DFT results

SCAN+rVV10 run on YNi2P2 (space group P-3m1) finished: unit-cell volume (5 atoms) = 77.19 Å³, volume per atom = 15.44 Å³
PET-OMAD-S (machine-learned potential) run on SrCd₅ (space group P6/mmm) finished: unit-cell volume = 147.5 Å³, number of formula units Z = 1
r2SCAN+SOC run on AlN (space group Fm-3m) finished: unit-cell volume = 65.63 Å³, number of atoms in the cell = 8
r2SCAN run on UIrGe₂ (space group Immm) finished: unit-cell volume = 616.6 Å³, number of formula units Z = 8, volume per atom = 19.27 Å³